| crystal | symmetry | system | method | remark | result |
|---|---|---|---|---|---|
| Sm2O2(CN2) | P-3m1 | hydrogen interstitial defect (H_i) | DFT-HSE06 | 4f levels left out | (+/-) CTL above the VBM 2.88 eV; (+/-) CTL below the CBM 2.17 eV |
| Hg2GeSiAs4 | I-4 | Sb on Ge's site | r²SCAN+rVV10 with HSE06 band edges | - | (+/0) CTL above the VBM 0.09 eV; (+/0) CTL below the CBM 0.00 eV |
| marcasite iron disulphide | Pnnm | substitutional fluorine impurity at the sulfur site (F_S) | r²SCAN with HSE06 band edges | - | (+/0) CTL above the VBM 0.77 eV; (+/0) CTL below the CBM 1.47 eV; (0/-) CTL above the VBM 1.39 eV; (0/-) CTL below the CBM 0.85 eV |
| Bi2O2(SeO4) | Ccce | substitutional tin impurity at the bismuth site (Sn_Bi) | r²SCAN with HSE06 band edges | further charges may be stable | (+/-) CTL above the VBM 2.26 eV; (+/-) CTL below the CBM 1.27 eV |
| La4Al2O9 | P21/c | native lanthanum interstitial (La_i) | r²SCAN with HSE06 band edges | - | (0/-) CTL above the VBM 5.37 eV; (0/-) CTL below the CBM 0.35 eV |
| SrAl2S4 | Fddd | Mn on Al's site, site 32h at 0.08 0.3 0.25 | r²SCAN with HSE06 band edges | further charges may be stable | (+/0) CTL above the VBM 1.02 eV; (+/0) CTL below the CBM 3.79 eV; (0/-) CTL above the VBM 1.80 eV; (0/-) CTL below the CBM 3.01 eV |
| SmBO3 | P-1 | Mg on Sm's site, site 2i at 0.06 0.35 0.27 | DFT-HSE06 | further charges may be stable; 4f levels left out | (0/-) CTL above the VBM 1.00 eV; (0/-) CTL below the CBM 5.97 eV |
| wurtzite MgSe | P63mc | interstitial H | DFT-HSE06 | - | (+/-) CTL above the VBM 2.19 eV; (+/-) CTL below the CBM 1.49 eV |
| ordered Mg0.5Cd0.5Se | P3m1 | hydrogen interstitial defect (H_i) | DFT-HSE06 | - | (+/-) CTL above the VBM 1.73 eV; (+/-) CTL below the CBM 0.63 eV |
| Cu2HgSnSeS3 | Cm | substitutional lanthanum impurity at the mercury site (La_Hg) | r²SCAN with HSE06 band edges | - | (+/0) CTL above the VBM 0.61 eV; (+/0) CTL below the CBM 0.01 eV |
| LaV3O9 | P21/m | native lanthanum interstitial (La_i) | DFT-HSE06 | - | (3+/0) CTL above the VBM 2.84 eV; (3+/0) CTL below the CBM 1.36 eV |
| Sr3Ta6Si4O26 | P-62m | substitutional nitrogen impurity at the oxygen site (N_O), Wyckoff site 3g, x = 0.71, y = 0, z = 0.5 | DD-RSH-CAM | further charges may be stable | (3+/2+) CTL above the VBM 2.47 eV; (3+/2+) CTL below the CBM 3.90 eV; (2+/+) CTL above the VBM 2.73 eV; (2+/+) CTL below the CBM 3.63 eV; (+/-) CTL above the VBM 3.32 eV; (+/-) CTL below the CBM 3.04 eV |
| ordered Ga0.5Al1.5O3 | P-1 | substitutional nitrogen impurity at the oxygen site (N_O), on the 2i (0.26, 0.51, 0.0) site | DFT-HSE06 | - | (+/0) CTL above the VBM 1.38 eV; (+/0) CTL below the CBM 4.42 eV; (0/-) CTL above the VBM 3.19 eV; (0/-) CTL below the CBM 2.62 eV |
| monoclinic Y2O3 | C2/m | C on O's site, site 2a at 0 0 0 | r²SCAN with HSE06 band edges | - | (4+/3+) CTL above the VBM 2.25 eV; (4+/3+) CTL below the CBM 3.36 eV; (0/-) CTL above the VBM 2.92 eV; (0/-) CTL below the CBM 2.68 eV; (-/2-) CTL above the VBM 3.64 eV; (-/2-) CTL below the CBM 1.97 eV |
| InGaZnO glass (atomic ratio In:Ga:Zn:O = 14.3:14.3:14.3:57.1) | - | substitutional phosphorus impurity at the oxygen site (P_O), site average | DFT-HSE06 | this method failed its lab check; a learned potential made the glass; often metastable | (+/0) CTL above the VBM 3.28 eV; (+/0) CTL below the CBM -0.59 eV |
| wurtzite aluminium nitride | - | substitutional cadmium impurity at the aluminum site (Cd_Al) | DFT-HSE06 | - | (+/0) CTL above the VBM 0.37 eV; (+/0) CTL below the CBM 5.23 eV; (0/-) CTL above the VBM 1.00 eV; (0/-) CTL below the CBM 4.60 eV |
| MgO | Fm-3m | C on Mg's site | DD-RSH-CAM | further charges may be stable | (2-/3-) CTL above the VBM 8.00 eV; (2-/3-) CTL below the CBM 0.57 eV; (3-/4-) CTL above the VBM 8.51 eV; (3-/4-) CTL below the CBM 0.06 eV |
| wurtzite zinc(II) oxide | P63mc | sodium-lithium pair (Na_Zn–Li_Zn) | DFT-HSE06 | - | (-/2-) CTL above the VBM 1.05 eV; (-/2-) CTL below the CBM 1.48 eV |
| HfO glass (atomic ratio Hf:O = 33.3:66.7) | - | substitutional tin impurity at the hafnium site (Sn_Hf), site average | DFT-HSE06 | this method failed its lab check; a learned potential made the glass | (0/-) CTL above the VBM 4.44 eV; (0/-) CTL below the CBM 1.17 eV; (-/2-) CTL above the VBM 3.11 eV; (-/2-) CTL below the CBM 2.50 eV; (0/2-) CTL above the VBM 3.78 eV; (0/2-) CTL below the CBM 1.84 eV |
| ordered Mg0.75Cd0.25Te | P-4m2 | tellurium vacancy (V_Te), Wyckoff site 2g, x = 0, y = 0.5, z = 0.63 | DFT-HSE06 | - | (2+/0) CTL above the VBM 1.33 eV; (2+/0) CTL below the CBM 1.44 eV; (0/-) CTL above the VBM 2.61 eV; (0/-) CTL below the CBM 0.17 eV; (-/2-) CTL above the VBM 2.74 eV; (-/2-) CTL below the CBM 0.03 eV |
| KLiYF5 | P21/c | Zr on Y's site | DD-RSH-CAM | - | (+/0) CTL above the VBM 10.13 eV; (+/0) CTL below the CBM 3.56 eV; (0/-) CTL above the VBM 12.91 eV; (0/-) CTL below the CBM 0.77 eV |
| strontium metavanadate | C2/m | native strontium interstitial (Sr_i) | r²SCAN with HSE06 band edges | further charges may be stable; The perfect crystal gains by a distortion that a defect or a carrier set off in another calculation, so it is probably unstable at 0 K, and these numbers are for the undistorted form | (2+/+) CTL above the VBM 3.05 eV; (2+/+) CTL below the CBM 0.95 eV |
| niobium trisulphide-I | P-1 | substitutional bromine impurity at the sulfur site (Br_S), on the 2i (0.04, 0.13, 0.84) site | DFT-HSE06 | - | (+/-) CTL above the VBM 0.47 eV; (+/-) CTL below the CBM 0.62 eV |
| Sr5V3O12F | P63/m | Mo on V's site | r²SCAN with HSE06 band edges | - | (+/0) CTL above the VBM 4.38 eV; (+/0) CTL below the CBM 1.28 eV; (0/-) CTL above the VBM 5.23 eV; (0/-) CTL below the CBM 0.43 eV |
| Ba2SrWO6 | C2/m | substitutional manganese impurity at the tungsten site (Mn_W) | DFT-HSE06 | further charges may be stable | (+/2-) CTL above the VBM 1.06 eV; (+/2-) CTL below the CBM 3.23 eV |
| MgZnTeSe | R3m | substitutional promethium impurity at the zinc site (Pm_Zn) | r²SCAN+rVV10 with HSE06 band edges | further charges may be stable; 4f levels left out | (+/-) CTL above the VBM 2.12 eV; (+/-) CTL below the CBM 0.42 eV |
| CsCuS4 | P212121 | sulfur vacancy (V_S), Wyck. 4a, frac. coords. 0.18 0.9 0.1 | r²SCAN+rVV10 with HSE06 band edges | further charges may be stable | (0/-) CTL above the VBM 1.76 eV; (0/-) CTL below the CBM 1.08 eV; (-/2-) CTL above the VBM 2.12 eV; (-/2-) CTL below the CBM 0.72 eV |
| BaZn2(PO4)2 | P21/c | substitutional fluorine impurity at the oxygen site (F_O), atomic position 4e: 0.44, 0.65, 0.62 | r²SCAN with HSE06 band edges | - | (+/-) CTL above the VBM 3.99 eV; (+/-) CTL below the CBM 2.12 eV |
| Ba2WO3F4 | Cc | native tungsten interstitial (W_i) | DFT-HSE06 | further charges may be stable | (6+/5+) CTL above the VBM 1.59 eV; (6+/5+) CTL below the CBM 3.70 eV; (5+/4+) CTL above the VBM 2.84 eV; (5+/4+) CTL below the CBM 2.46 eV; (4+/3+) CTL above the VBM 3.20 eV; (4+/3+) CTL below the CBM 2.09 eV |
| Zn2Sn2AsP3 | C2 | substitutional antimony impurity at the tin site (Sb_Sn) | DFT-HSE06 | - | (+/0) CTL above the VBM 1.28 eV; (+/0) CTL below the CBM 0.12 eV |
| La4Zr3O12 | P1 | oxygen vacancy (V_O), Wyck. 1a, frac. coords. 0.66 0.49 0.18 | r²SCAN with HSE06 band edges | - | (-/2-) CTL above the VBM 5.23 eV; (-/2-) CTL below the CBM 0.24 eV |
| Cu4CdZnSn2S8 | P-42m | copper vacancy (V_Cu) | DFT-HSE06 | - | (0/-) CTL above the VBM 0.06 eV; (0/-) CTL below the CBM 1.07 eV |